Within DFT (r2SCAN), Ag1 Ca1 Ga4 (Cmcm, #63) is found to have a formation energy relative to the convex hull of 90 meV/atom, a cohesive energy per atom of 2.98 eV atom⁻¹, a total density of states (TDOS) at EF of 0.24 per eV per atom, a band value of the electronic specific heat coefficient of 3.36 mJ/(mol K²) and a density of 6.10 g/cm3.